Computed values

Calculations on RuPrBa<sub>2</sub>O<sub>6</sub> (C2/m) with r²SCAN and HSE06 yield a position of the strongest infrared absorption band of 508 cm^-1, an absolute infrared intensity of the most intense band of 2673 km/mol, a ΣI_IR of 13657 km/mol and a maximum polar-mode LO frequency ω<sub>LO</sub> of 709 cm^-1.
Calculations on MnB<sub>2</sub>O<sub>4</sub> (C2/c) with r²SCAN+U and HSE06 yield a position of the strongest infrared absorption band of 1001 cm^-1, an absolute infrared intensity of the most intense band of 1851 km/mol, a ΣI_IR of 6327 km/mol and a maximum polar-mode LO frequency ω<sub>LO</sub> of 1244 cm^-1.